Computed values

When Ba4CuNb3O12 [Im-3m] is calculated with r2SCAN, the field gradient's asymmetry (Nb) is 0.00, the quadrupole coupling size (Nb) is 182 MHz and the highest NQR line (Nb) is 30.3 MHz.
We ran r2SCAN on K4MgU3O12 [Im-3m] and found that its field gradient's asymmetry (U) is 0.00.
We ran r2SCAN on WNi8Ir2 [P-1] and found that its field gradient's asymmetry (W) is 0.93.
When TaCu3Po4 [P-43m] is calculated with r2SCAN+rVV10, the field gradient's asymmetry (Po) is 0.00.
We ran r2SCAN on ScNiPtZn [I-4m2] and found that its field gradient's asymmetry (Zn) is 0.00, its quadrupole coupling size (Zn) is 5.42 MHz and its highest NQR line (Zn) is 1.63 MHz.
When Cu3SbSe4 [P-43m] is calculated with r2SCAN, the field gradient's asymmetry (Se) is 0.00.
We ran r2SCAN+rVV10 on In3GaBi4 [P-43m] and found that its field gradient's asymmetry (Bi) is 0.00, its quadrupole coupling size (Bi) is 364 MHz and its highest NQR line (Bi) is 60.7 MHz.
When LaIr2PdAl4 [R-3m] is calculated with r2SCAN, the field gradient's asymmetry (La) is 0.00, the field gradient Vzz (Pd) is 0.94 ×10²¹ V/m² and the field gradient's asymmetry (Pd) is 0.00.
When CaScAu2Si2 [P-6m2] is calculated with r2SCAN, the field gradient's asymmetry (Si) is 0.00.
When Cs8BeZr6Br20 [Fm-3m] is calculated with r2SCAN+rVV10, the field gradient's asymmetry (Zr) is 0.00, the quadrupole coupling size (Zr) is 47.7 MHz and the highest NQR line (Zr) is 14.3 MHz.
We ran r2SCAN on HfPt6Sn [P4/mmm] and found that its field gradient's asymmetry (Hf) is 0.00, its field gradient Vzz (Sn) is 2.38 ×10²¹ V/m² and its field gradient's asymmetry (Sn) is 0.00.
When Cs2LiAmI6 [Fm-3m] is calculated with r2SCAN+rVV10, the field gradient's asymmetry (I) is 0.21, the quadrupole coupling size (I) is 241 MHz and the highest NQR line (I) is 71.7 MHz.